Computed values

Formula	Symmetry	Method	Result
Sc5PtIn4	No. 123	r2SCAN	Sc 3d PDOS at EF (states/eV/Sc atom) 0.82; Pt 5d PDOS at EF (states/eV/Pt atom) 0.23; In 5s PDOS at EF (states/eV/In atom) 0.026; In 5p PDOS at EF (states/eV/In atom) 0.23
UPdSi	No. 62	r2SCAN	U 6d PDOS at EF (states/eV/U atom) 0.34; U 5f PDOS at EF (states/eV/U atom) 1.39; Pd 4d PDOS at EF (states/eV/Pd atom) 0.17; Si 3p PDOS at EF (states/eV/Si atom) 0.26
ScPd7As2	No. 139	r2SCAN	Sc 3d PDOS at EF (states/eV/Sc atom) 0.19; Pd 4d PDOS at EF (states/eV/Pd atom) 0.29; As 4s PDOS at EF (states/eV/As atom) 0.048; As 4p PDOS at EF (states/eV/As atom) 0.54
NpCuPO	No. 129	r2SCAN	Np 6d PDOS at EF (states/eV/Np atom) 0.006; Np 5f PDOS at EF (states/eV/Np atom) 0.21; Cu 3d PDOS at EF (states/eV/Cu atom) 0.014; P 3p PDOS at EF (states/eV/P atom) 0.029; O 2p PDOS at EF (states/eV/O atom) 0.003
Zr6VGa2	P-62m	r2SCAN	Zr 4d PDOS at EF (states/eV/Zr atom) 0.94; V 3d PDOS at EF (states/eV/V atom) 0.58; Ga 4s PDOS at EF (states/eV/Ga atom) 0.015; Ga 4p PDOS at EF (states/eV/Ga atom) 0.32
Y5AuAl4	No. 123	r2SCAN	Y 4d PDOS at EF (states/eV/Y atom) 0.63; Au 5d PDOS at EF (states/eV/Au atom) 0.17; Al 3p PDOS at EF (states/eV/Al atom) 0.23
Ta3Rh2Pt3	No. 71	r2SCAN	Ta 5d PDOS at EF (states/eV/Ta atom) 0.73; Rh 4d PDOS at EF (states/eV/Rh atom) 0.50; Pt 5d PDOS at EF (states/eV/Pt atom) 0.35
Li2IrSi3	P63/mmc	r2SCAN	Ir 5d PDOS at EF (states/eV/Ir atom) 0.32; Si 3p PDOS at EF (states/eV/Si atom) 0.29
V5Rh4Ir	No. 123	r2SCAN	V 3d PDOS at EF (states/eV/V atom) 1.34; Rh 4d PDOS at EF (states/eV/Rh atom) 0.40; Ir 5d PDOS at EF (states/eV/Ir atom) 0.40
La2Cu2Al	No. 15	r2SCAN	La 5d PDOS at EF (states/eV/La atom) 1.01; La 4f PDOS at EF (states/eV/La atom) 0.10; Cu 3d PDOS at EF (states/eV/Cu atom) 0.087; Al 3p PDOS at EF (states/eV/Al atom) 0.40
La3Ga2Ge2	No. 12	r2SCAN	La 5d PDOS at EF (states/eV/La atom) 0.76; La 4f PDOS at EF (states/eV/La atom) 0.080; Ga 4s PDOS at EF (states/eV/Ga atom) 0.016; Ga 4p PDOS at EF (states/eV/Ga atom) 0.25; Ge 4s PDOS at EF (states/eV/Ge atom) 0.006; Ge 4p PDOS at EF (states/eV/Ge atom) 0.26
VFeNi2	P4/mmm	r2SCAN	V 3d PDOS at EF (states/eV/V atom) 0.97; Fe 3d PDOS at EF (states/eV/Fe atom) 0.55; Ni 3d PDOS at EF (states/eV/Ni atom) 0.61
LaIr3Si2	No. 191	r2SCAN	La 5d PDOS at EF (states/eV/La atom) 0.21; La 4f PDOS at EF (states/eV/La atom) 0.055; Ir 5d PDOS at EF (states/eV/Ir atom) 0.28; Si 3p PDOS at EF (states/eV/Si atom) 0.19
Sr2PtSn6	No. 164	r2SCAN	Sr 4d PDOS at EF (states/eV/Sr atom) 0.26; Pt 5d PDOS at EF (states/eV/Pt atom) 0.20; Sn 5s PDOS at EF (states/eV/Sn atom) 0.078; Sn 5p PDOS at EF (states/eV/Sn atom) 0.37
lanthanum carbide	No. 15	r2SCAN	La 5d PDOS at EF (states/eV/La atom) 0.42; La 4f PDOS at EF (states/eV/La atom) 0.094; C 2p PDOS at EF (states/eV/C atom) 0.15
La2PdPt4Zn3	No. 115	r2SCAN	La 5d PDOS at EF (states/eV/La atom) 0.73; La 4f PDOS at EF (states/eV/La atom) 0.062; Pd 4d PDOS at EF (states/eV/Pd atom) 0.27; Pt 5d PDOS at EF (states/eV/Pt atom) 0.19; Zn 3d PDOS at EF (states/eV/Zn atom) 0.011